With r2SCAN with HSE06 band edges, we obtain for an Y vacancy defect in alpha-YSF (in the growth that favours it most) (remark: further charges may be stable) a ΔHf (EF = E_VBM + Eg/2) of 2.80 eV.
With r2SCAN with HSE06 band edges, we obtain for F vacancy in BiB2O4F [P32] (in the growth that favours it most) (remark: further charges may be stable) a ΔHf (EF = E_VBM + Eg/2) of 0.23 eV.
With r2SCAN with HSE06 band edges, we obtain for La substituting for Ca in CaMg2N2 [#164] (in the growth that favours it most) (remark: further charges may be stable) a ΔHf (EF = E_VBM + Eg/2) of 0.07 eV.
With r2SCAN+rVV10 with HSE06 band edges, we obtain for a Se vacancy defect in YMgAlSe4 [#74] (site 8i at 0.24 0.25 1.0, in the growth that favours it most) (remark: further charges may be stable) a ΔHf (EF = E_VBM + Eg/2) of 0.38 eV.
With r2SCAN+rVV10 with HSE06 band edges, we obtain for a Se vacancy defect in LaBiOSe2 [#129] (site 2c at 0.25 0.25 0.81, in the growth that favours it most) (remark: further charges may be stable; By its imaginary polar vibration the perfect crystal would distort at 0 K, and these numbers are for the undistorted form) a ΔHf (EF = E_VBM + Eg/2) of 0.19 eV.
Calculations on C substituting for O in Ca2PdO4 [#55] (site 4g at 0.21 0.05 0, in equilibrium with the phases into which the crystal would decompose) with r2SCAN with HSE06 band edges (remark: further charges may be stable) yield a ΔHf (EF = E_VBM + Eg/2) of 7.18 eV.
With r2SCAN with HSE06 band edges, we obtain for a S vacancy defect in CuAuIn2S4 [#42] (site 8c at 0 0.25 0.1, in the growth that favours it most) (remark: further charges may be stable) a ΔHf (EF = E_VBM + Eg/2) of 1.71 eV.
With r2SCAN with HSE06 band edges, we obtain for interstitial Be in Be2TeSe [#122] (in the growth that favours it most) a ΔHf (EF = E_VBM + Eg/2) of 3.37 eV.
Calculations on a Ba vacancy defect in Ba2SiSe4 [#11] (site 2e at 0.3 0.25 0.58, in the growth that favours it most) with r2SCAN+rVV10 with HSE06 band edges yield a ΔHf (EF = E_VBM + Eg/2) of -0.20 eV.
Calculations on Al on Mg's site in MgTeO4 [P2/c] (in equilibrium with the phases into which the crystal would decompose) with r2SCAN with HSE06 band edges (remark: further charges may be stable) yield a ΔHf (EF = E_VBM + Eg/2) of 0.28 eV.
Calculations on an Y vacancy defect in T-YNbO4 (in the growth that favours it most) with r2SCAN with HSE06 band edges (remark: further charges may be stable) yield a ΔHf (EF = E_VBM + Eg/2) of 1.85 eV.
With r2SCAN with HSE06 band edges, we obtain for Tb on Ti's site in TiSiO4 [F-43m] (in the growth that favours it most) (remark: further charges may be stable) a ΔHf (EF = E_VBM + Eg/2) of 1.71 eV.
With r2SCAN with HSE06 band edges, we obtain for Na on Zn's site in ZnInGaO4 [R3m] (in the growth that favours it most) (remark: further charges may be stable) a ΔHf (EF = E_VBM + Eg/2) of 1.71 eV.
With r2SCAN with HSE06 band edges, we obtain for an O vacancy defect in Ca9CdO10 [#12] (site 8j at 0.25 0.1 0.25, in the growth that favours it most) (remark: further charges may be stable) a ΔHf (EF = E_VBM + Eg/2) of 2.80 eV.
Calculations on Al substituting for B in BPS4 [#23] (in the growth that favours it most) with r2SCAN+rVV10 with HSE06 band edges yield a ΔHf (EF = E_VBM + Eg/2) of 0.30 eV.
With r2SCAN+rVV10 with HSE06 band edges, we obtain for a H interstitial in HgCd3Te4 [#121] (in the growth that favours it most) a ΔHf (EF = E_VBM + Eg/2) of 1.70 eV.
With r2SCAN+rVV10 with HSE06 band edges, we obtain for interstitial Ga in Ga7AlSb8 [#216] (in the growth that favours it most) (remark: further charges may be stable) a ΔHf (EF = E_VBM + Eg/2) of 1.67 eV.
Calculations on Ho on La's site in β-La2WO6 [P212121] (site 4a at 0.07 0.08 0.92, in the growth that favours it most) with r2SCAN with HSE06 band edges (remark: further charges may be stable) yield a ΔHf (EF = E_VBM + Eg/2) of 0.33 eV.
With r2SCAN with HSE06 band edges, we obtain for a Zr vacancy defect in La4Zr3O12 [#1] (site 1a at 0.84 0.7 0.46, in the growth that favours it most) a ΔHf (EF = E_VBM + Eg/2) of 1.22 eV.
With r2SCAN with HSE06 band edges, we obtain for As substituting for Se in NaCl-type MgSe (in the growth that favours it most) (remark: further charges may be stable) a ΔHf (EF = E_VBM + Eg/2) of 0.80 eV.
Calculations on Zr substituting for La in LaV2O6(IO3) [#57] (in equilibrium with the phases into which the crystal would decompose) with r2SCAN with HSE06 band edges yield a ΔHf (EF = E_VBM + Eg/2) of 1.28 eV.
With r2SCAN with HSE06 band edges, we obtain for a S vacancy defect in Rb2Cu2TiS4 [#132] (in the growth that favours it most) (remark: further charges may be stable) a ΔHf (EF = E_VBM + Eg/2) of 2.45 eV.
Calculations on a Se antisite on the Ge site in Ge3SeS2 [#11] (site 2e at 0.34 0.25 0.83, in the growth that favours it most) with r2SCAN+rVV10 with HSE06 band edges (remark: further charges may be stable) yield a ΔHf (EF = E_VBM + Eg/2) of 1.26 eV.
With r2SCAN with HSE06 band edges, we obtain for a Cu vacancy defect in CuPdSbS3 [#19] (in the growth that favours it most) a ΔHf (EF = E_VBM + Eg/2) of 0.28 eV.